{"formula": "hexagonal CNb₃P₂", "sg": "P6₃/mmc, no. 194", "xc": "r²SCAN+rVV10", "magnetic moment [μB/formula unit]": 0.00}